{"compound": "MgZn3Se4", "space_group": "I-42m, No. 121", "method": "r2SCAN+rVV10", "unit cell volume [Å³]": 373.0, "number of atoms in the cell": 16}
{"compound": "MgAg2NiF7", "space_group": "Imma, No. 74", "method": "PBE+U", "unit cell volume (Z = 4) [Å³]": 574.6, "volume per atom [Å³]": 13.06}
{"compound": "ScVCu4Al2", "space_group": "P4/mmm, No. 123", "method": "r2SCAN meta-GGA", "unit cell volume [Å³]": 110.3, "number of atoms in the cell": 8}
{"compound": "Sn5SSe4", "space_group": "I4/mmm, No. 139", "method": "CHGNet 0.3.0 (machine-learned potential)", "unit cell volume [Å³]": 546.4, "number of formula units Z": 2}
{"compound": "Dy2Pd4PbBi", "space_group": "P4/mmm", "method": "r2SCAN meta-GGA", "unit cell volume (Z = 1) [Å³]": 161.3, "volume per atom [Å³]": 20.16}
{"compound": "Sc2InTe", "space_group": "R3m, No. 160", "method": "mBEEF", "unit cell volume (hexagonal axes) [Å³]": 304.4, "number of formula units Z": 3}
{"compound": "AlB2-type tantalum diboride", "space_group": "P6/mmm, No. 191", "method": "DFT-LDA", "unit cell volume [Å³]": 26.55, "number of formula units Z": 1}
{"compound": "SrRh6Si4", "space_group": "P-6m2, No. 187", "method": "r2SCAN meta-GGA", "unit cell volume [Å³]": 161.7, "number of formula units Z": 1, "volume per atom [Å³]": 14.70}
{"compound": "La2ZnAl3", "space_group": "R-3m, No. 166", "method": "r2SCAN+rVV10", "unit cell volume (hexagonal axes, Z = 3) [Å³]": 390.6}
{"compound": "KSrRhH6", "space_group": "F-43m, No. 216", "method": "PET-OMat-S (machine-learned potential)", "unit cell volume [Å³]": 470.9, "number of atoms in the cell": 36, "volume per atom [Å³]": 13.08}
{"compound": "GaTh3Se3", "space_group": "Pm-3m, No. 221", "method": "r2SCAN+rVV10", "unit cell volume (7 atoms) [Å³]": 208.5}
{"compound": "Fe6Co3Sn7", "space_group": "R-3m, No. 166", "method": "DFT (PBE)", "unit cell volume (hexagonal axes) [Å³]": 794.4, "number of formula units Z": 3}
{"compound": "Sb2RuFeO6", "space_group": "P4/mmm", "method": "MACE-MPA-0 (machine-learned potential)", "unit cell volume [Å³]": 123.0, "number of formula units Z": 1, "volume per atom [Å³]": 12.30}
{"compound": "LaIrP", "space_group": "I41md, No. 109", "method": "PET-OMAD-S (machine-learned potential)", "unit cell volume [Å³]": 242.8, "number of formula units Z": 4}
{"compound": "Ba2HgS3", "space_group": "Pnma", "method": "HSE06 hybrid DFT", "unit cell volume (Z = 4) [Å³]": 685.5}
{"compound": "C15 ZrCo2", "space_group": "Fd-3m, No. 227", "method": "TM", "unit cell volume (24 atoms) [Å³]": 318.4}